Calculated properties

PET-OMAD-S (machine-learned potential) predicts that Sc2RuPt (space group P4/mmm) (+1% biaxial strain in the (100) plane) has a lowest optical phonon at the zone centre (negative if imaginary) of 117.8 cm⁻¹. MACE-MPA-0 (machine-learned potential) gives cubic Pd7Sb (space group Fm-3m) a lowest optical phonon at the zone centre (negative if imaginary) of 34.96 cm⁻¹. r²SCAN+D3(BJ) predicts that tetragonal ZnIn2ZrN4 (space group I-4) has a lowest optical phonon at the zone centre (negative if imaginary) of 131.7 cm⁻¹, a mean electronic relative permittivity of 6.606 and a long-wavelength refractive index (mean over directions) of 2.570. r²SCAN predicts that tetragonal Ge5Sn (space group I-4m2) has a lowest optical phonon at the zone centre (negative if imaginary) of 62.32 cm⁻¹, a mean lattice thermal conductivity at 300 K of 28.91 W/(m K), a lattice thermal conductivity across the c axis at 300 K of 31.16 W/(m K), a lattice thermal conductivity along the c axis at 300 K of 24.42 W/(m K) and a mean lattice thermal conductivity at 300 K with a single isotope of each element of 31.75 W/(m K). GGA-PBEsol gives orthorhombic TiWMo2Si8 (space group Pmmm) a lowest optical phonon at the zone centre (negative if imaginary) of 161.8 cm⁻¹, an electron-phonon coupling constant λ of 0.185 and an electrons' mean free path at 300 K of 13.40 nm. r²SCAN predicts that orthorhombic Sc5AlN6 (space group Pmmm) has a lowest optical phonon at the zone centre (negative if imaginary) of -95.85 cm⁻¹. r²SCAN gives rhombohedral BaRh2Sn (space group R-3m) (uniaxial [0001] strain of +1.5%) a lowest optical phonon at the zone centre (negative if imaginary) of 53.19 cm⁻¹. GGA-PBEsol gives monoclinic MgV2O6 (space group C2/m) a lowest optical phonon at the zone centre (negative if imaginary) of 91.17 cm⁻¹. r²SCAN predicts that D03 Fe3Al has a lowest optical phonon at the zone centre (negative if imaginary) of 179.5 cm⁻¹. GGA-PBEsol gives α-WP2 (+3% [100] uniaxial strain, lateral dimensions fixed) a lowest optical phonon at the zone centre (negative if imaginary) of 126.5 cm⁻¹. r²SCAN predicts that trigonal GaAl2PAs2 (space group P3m1) has a lowest optical phonon at the zone centre (negative if imaginary) of 63.93 cm⁻¹, a mean lattice thermal conductivity at 300 K of 37.84 W/(m K), a lattice thermal conductivity across the c axis at 300 K of 43.27 W/(m K), a lattice thermal conductivity along the c axis at 300 K of 27.00 W/(m K) and a mean lattice thermal conductivity at 300 K with a single isotope of each element of 38.36 W/(m K). DFT-LDA gives AuAlS2 (space group R-3m) a lowest optical phonon at the zone centre (negative if imaginary) of 86.26 cm⁻¹. HSE gives InAl3As2Sb2 (space group R3m) (at 6 GPa) a lowest optical phonon at the zone centre (negative if imaginary) of 38.80 cm⁻¹. PET-OMat-S (machine-learned potential) predicts that trigonal NiAgAl4 (space group P3m1) has a lowest optical phonon at the zone centre (negative if imaginary) of 53.93 cm⁻¹. DFT-LDA predicts that cubic KLiRbIrH6 (space group F-43m) has a lowest optical phonon at the zone centre (negative if imaginary) of -364.6 cm⁻¹, a mean electronic relative permittivity of 3.837, a long-wavelength refractive index (mean over directions) of 1.959 and a birefringence (extraordinary less ordinary index) of 0.000. Stillinger-Weber (force field) gives rhombohedral CdZn4S3Te2 (space group R3m) (+1.5% equibiaxial strain in (11-20)) a lowest optical phonon at the zone centre (negative if imaginary) of 37.41 cm⁻¹.